Computed values

Within HSE12s, rhombohedral TaTiNbW4Cr [R-3m] (R-3m atomic arrangement with 100% mixed pairs) (remark: doubtful: it includes the strain energy of another functional's geometry) is found to have an E − E(R3m ordering) of -0.440 meV per atom.